Simulation summary

## Rh$_2$PdH$_2$ (I$\bar{4}$m2, No. 119)
r2SCAN meta-GGA results
formation energy: 0.0 eV per atom

## BaBeSi$_2$O$_6$ (P2$_1$, No. 4)
r2SCAN meta-GGA results
formation energy: -3.1 eV per atom

## Mn$_5$O$_8$ (F$\bar{4}$3m, No. 216)
DFT (PBE) results
formation energy: -1.6 eV per atom

## Ag$_2$PdBr$_2$Cl$_4$ (Pnnm, No. 58)
r2SCAN meta-GGA results
formation energy: -0.5 eV per atom

## TbPtIn (P$\bar{6}$2m, No. 189)
r2SCAN meta-GGA results
formation energy: -1.1 eV per atom

## HfMnFeIn (F-43m)
r2SCAN meta-GGA results
formation energy: -0.1 eV per atom

## Cs2LiNbS4 (P-1)
r²SCAN+rVV10 results
formation energy: -1.5 eV per atom

## BiGaO3 (Pcca)
r2SCAN meta-GGA results
formation energy: -1.7 eV per atom